DFT results

Sr2Ag4Zn3Sn (space group P-4m2, no. 115)
functional: r2SCAN
energy above the convex hull: 82 meV per atom
crystal binding energy relative to isolated atoms: 2.52 eV atom⁻¹
density of states at the Fermi energy: 0.44 per eV per atom
Sommerfeld constant without mass enhancement: 10.3 mJ/(mol K²)
density ρ: 6.80 g/cm³
formation energy E_f calculated with spin–orbit coupling (SOC): -0.242 eV atom⁻¹

NbCu2 (space group P6/mmm, no. 191)
functional: r2SCAN
energy above the convex hull: 0.0 meV per atom
crystal binding energy relative to isolated atoms: 4.76 eV atom⁻¹
density of states at the Fermi energy: 0.25 per eV per atom
Sommerfeld constant without mass enhancement: 1.80 mJ/(mol K²)
density ρ: 9.02 g/cm³

ordered ScIn0.5Al0.5 (space group I4/mmm, no. 139)
functional: r2SCAN
energy above the convex hull: 17 meV per atom
crystal binding energy relative to isolated atoms: 4.01 eV atom⁻¹
density of states at the Fermi energy: 0.53 per eV per atom
Sommerfeld constant without mass enhancement: 2.48 mJ/(mol K²)
density ρ: 4.63 g/cm³

FeTaSe3 (space group Cmc21)
functional: r²SCAN+rVV10
energy above the convex hull: 41 meV per atom
crystal binding energy relative to isolated atoms: 4.95 eV atom⁻¹
density of states at the Fermi energy: 0.15 per eV per atom
Sommerfeld constant without mass enhancement: 1.70 mJ/(mol K²)
density ρ: 7.25 g/cm³
formation energy E_f calculated with spin–orbit coupling (SOC): -0.673 eV atom⁻¹

Sc3Pd12Al (space group P4/mmm, no. 123)
functional: r2SCAN
energy above the convex hull: 11 meV per atom
crystal binding energy relative to isolated atoms: 4.86 eV atom⁻¹
density of states at the Fermi energy: 0.63 per eV per atom
Sommerfeld constant without mass enhancement: 23.7 mJ/(mol K²)
density ρ: 9.70 g/cm³

RhPdZnSn (space group F-43m, no. 216)
functional: r2SCAN
energy above the convex hull: 85 meV per atom
crystal binding energy relative to isolated atoms: 4.03 eV atom⁻¹
density of states at the Fermi energy: 0.51 per eV per atom
Sommerfeld constant without mass enhancement: 4.80 mJ/(mol K²)
density ρ: 10.58 g/cm³
formation energy E_f calculated with spin–orbit coupling (SOC): -0.456 eV atom⁻¹

LaPdPtGe2 (space group P4/nmm, no. 129)
functional: r2SCAN
energy above the convex hull: 0.0 meV per atom
crystal binding energy relative to isolated atoms: 5.29 eV atom⁻¹
density of states at the Fermi energy: 0.50 per eV per atom
Sommerfeld constant without mass enhancement: 5.85 mJ/(mol K²)
density ρ: 9.99 g/cm³
formation energy E_f calculated with spin–orbit coupling (SOC): -0.986 eV atom⁻¹

ordered Sr1.5Ca1.5Zn2 (space group Amm2, no. 38)
functional: r2SCAN
energy above the convex hull: 39 meV per atom
crystal binding energy relative to isolated atoms: 1.91 eV atom⁻¹
density of states at the Fermi energy: 0.89 per eV per atom
Sommerfeld constant without mass enhancement: 10.45 mJ/(mol K²)
density ρ: 3.34 g/cm³

Cs3AgSn2Cl9 (space group P-3m1, no. 164)
functional: r²SCAN+rVV10
energy above the convex hull: 54 meV per atom
crystal binding energy relative to isolated atoms: 3.27 eV atom⁻¹
density of states at the Fermi energy: 0.24 per eV per atom
Sommerfeld constant without mass enhancement: 8.5 mJ/(mol K²)
density ρ: 3.86 g/cm³
formation energy E_f calculated with spin–orbit coupling (SOC): -1.646 eV atom⁻¹

ordered Zr0.5Ti0.5Pd (space group P21/m, no. 11)
functional: r2SCAN
energy above the convex hull: 53 meV per atom
crystal binding energy relative to isolated atoms: 5.23 eV atom⁻¹
density of states at the Fermi energy: 0.76 per eV per atom
Sommerfeld constant without mass enhancement: 3.60 mJ/(mol K²)
density ρ: 8.59 g/cm³

Ca3Zn2In3 (space group Cmcm, no. 63)
functional: r2SCAN
energy above the convex hull: 27 meV per atom
crystal binding energy relative to isolated atoms: 2.52 eV atom⁻¹
density of states at the Fermi energy: 0.54 per eV per atom
Sommerfeld constant without mass enhancement: 10.16 mJ/(mol K²)
density ρ: 4.84 g/cm³

MnPd7Ge2 (space group I4/mmm, no. 139)
functional: r2SCAN
energy above the convex hull: 15 meV per atom
crystal binding energy relative to isolated atoms: 4.43 eV atom⁻¹
density of states at the Fermi energy: 0.33 per eV per atom
Sommerfeld constant without mass enhancement: 7.7 mJ/(mol K²)
density ρ: 9.94 g/cm³

WPt (space group Pmma, no. 51)
functional: r2SCAN
energy above the convex hull: 18 meV per atom
crystal binding energy relative to isolated atoms: 7.07 eV atom⁻¹
density of states at the Fermi energy: 0.60 per eV per atom
Sommerfeld constant without mass enhancement: 2.80 mJ/(mol K²)
density ρ: 20.63 g/cm³
formation energy E_f calculated with spin–orbit coupling (SOC): -0.225 eV atom⁻¹

Rh2IrAl (space group I4/mmm, no. 139)
functional: r2SCAN
energy above the convex hull: 90 meV per atom
crystal binding energy relative to isolated atoms: 5.91 eV atom⁻¹
density of states at the Fermi energy: 0.46 per eV per atom
Sommerfeld constant without mass enhancement: 4.36 mJ/(mol K²)
density ρ: 12.82 g/cm³
formation energy E_f calculated with spin–orbit coupling (SOC): -0.512 eV atom⁻¹

MoMnGaN (space group P-3m1, no. 164)
functional: r2SCAN
energy above the convex hull: 121 meV per atom
crystal binding energy relative to isolated atoms: 4.43 eV atom⁻¹
density of states at the Fermi energy: 0.56 per eV per atom
Sommerfeld constant without mass enhancement: 5.32 mJ/(mol K²)
density ρ: 7.99 g/cm³

MgPd2In2 (space group P4/mbm, no. 127)
functional: r2SCAN
energy above the convex hull: 59 meV per atom
crystal binding energy relative to isolated atoms: 3.50 eV atom⁻¹
density of states at the Fermi energy: 0.21 per eV per atom
Sommerfeld constant without mass enhancement: 2.40 mJ/(mol K²)
density ρ: 8.33 g/cm³

EuAmZrTiO6 (space group F-43m)
functional: r²SCAN+U
energy above the convex hull: 62 meV per atom
density of states at the Fermi energy: 0.12 per eV per atom
Sommerfeld constant without mass enhancement: 2.7 mJ/(mol K²)
density ρ: 8.03 g/cm³
formation energy E_f calculated with spin–orbit coupling (SOC): -3.425 eV atom⁻¹

Hf2Zr3Co2 (space group C2/m, no. 12)
functional: r2SCAN
energy above the convex hull: 89 meV per atom
crystal binding energy relative to isolated atoms: 5.75 eV atom⁻¹
density of states at the Fermi energy: 0.97 per eV per atom
Sommerfeld constant without mass enhancement: 15.96 mJ/(mol K²)
density ρ: 9.24 g/cm³
formation energy E_f calculated with spin–orbit coupling (SOC): -0.150 eV atom⁻¹

Sc5CuAg4 (space group P4/mmm, no. 123)
functional: r2SCAN
energy above the convex hull: 4 meV per atom
crystal binding energy relative to isolated atoms: 3.81 eV atom⁻¹
density of states at the Fermi energy: 0.68 per eV per atom
Sommerfeld constant without mass enhancement: 16.0 mJ/(mol K²)
density ρ: 6.19 g/cm³

Y6NiRh5 (space group Cmmm, no. 65)
functional: r2SCAN
energy above the convex hull: 13 meV per atom
crystal binding energy relative to isolated atoms: 5.49 eV atom⁻¹
density of states at the Fermi energy: 0.50 per eV per atom
Sommerfeld constant without mass enhancement: 14.2 mJ/(mol K²)
density ρ: 7.73 g/cm³

Ti6VNi5 (space group P2/m, no. 10)
functional: r2SCAN
energy above the convex hull: 49 meV per atom
crystal binding energy relative to isolated atoms: 4.96 eV atom⁻¹
density of states at the Fermi energy: 0.81 per eV per atom
Sommerfeld constant without mass enhancement: 22.9 mJ/(mol K²)
density ρ: 6.37 g/cm³

Ni3Te2 (space group R32, no. 155)
functional: r2SCAN
energy above the convex hull: 0.0 meV per atom
crystal binding energy relative to isolated atoms: 3.86 eV atom⁻¹
density of states at the Fermi energy: 0.39 per eV per atom
Sommerfeld constant without mass enhancement: 4.60 mJ/(mol K²)
density ρ: 8.14 g/cm³
formation energy E_f calculated with spin–orbit coupling (SOC): -0.152 eV atom⁻¹

L10 PdAu (space group P4/mmm, no. 123)
functional: r2SCAN
energy above the convex hull: 16 meV per atom
crystal binding energy relative to isolated atoms: 3.86 eV atom⁻¹
density of states at the Fermi energy: 0.48 per eV per atom
Sommerfeld constant without mass enhancement: 2.26 mJ/(mol K²)
density ρ: 15.59 g/cm³
formation energy E_f calculated with spin–orbit coupling (SOC): -0.105 eV atom⁻¹

La8CoPt2 (space group C2/m)
functional: r2SCAN
energy above the convex hull: 50 meV per atom
crystal binding energy relative to isolated atoms: 4.80 eV atom⁻¹
density of states at the Fermi energy: 0.87 per eV per atom
Sommerfeld constant without mass enhancement: 22.7 mJ/(mol K²)
density ρ: 7.34 g/cm³
formation energy E_f calculated with spin–orbit coupling (SOC): -0.473 eV atom⁻¹